Computed values

Fe₂PtAl intermetallic [P4/mmm]; r2SCAN+SOC; m_orb(Pt) for M ∥ [110] 0.043 μB
Mo₂Se₃S [P3m1], self-trapped electron; r2SCAN+rVV10 (remark: no self-trapped carrier was found); polaron binding energy 0.00 eV
trimanganese carbide [Cmcm]; DFT (r2SCAN); compression modulus 110 GPa
YNi₂P₂ (yttrium nickel phosphide) [I4/mmm]; DFT (r2SCAN); ħω_p 4.2 eV; root mean square electron velocity on the Fermi surface 0.54 ×10⁶ m/s; logarithmic average phonon frequency ω_log 22 meV; α²F(ω)/ω-weighted RMS phonon energy 27 meV; λ⟨ω²⟩ 200 meV²; median phonon energy weighted by α²F(ω)/ω 19 meV